* ordered FeSe0.5Te0.5 (P-6m2): r2SCAN (remark: doubtful: it includes the strain energy of another functional's geometry) formation energy 0.0 eV/atom
* Tl3Zn2F7 (R3m): HSE06 theoretical lowest direct bandgap 4.97 eV
* B2 MgAu: PBEsol D(E) averaged from about 0.4 eV below to about 0.4 eV above E_F 0.270 states/eV per atom, highest Γ-point phonon frequency of the simulation cell 260.3 cm^-1
* GaAl2NSb2 (Cm): LDA volume per atom 20 Å3/atom